CoPt6Sn (P4/mmm) was studied in PBEsol (remark: doubtful), where its E_MAE (easy axis > 0) equals -0.032 meV per atom and its magnetocrystalline anisotropy constant K (K > 0 for an easy axis) equals -0.343 MJ/m³.
Within LDA, CrPt4Ni3 (I4/mmm) (-2.4% uniaxial deformation along [001]) (remark: doubtful) is found to have an E_MAE (easy axis > 0) of -0.149 meV per atom, a magnetocrystalline anisotropy constant K (K > 0 for an easy axis) of -1.904 MJ/m³, an orbital moment of the most magnetic element of 0.054 Bohr magnetons, an E_strained − E_unstrained of 4.414 meV per atom and a σ_uniaxial (tensile > 0) of -4.821 GPa.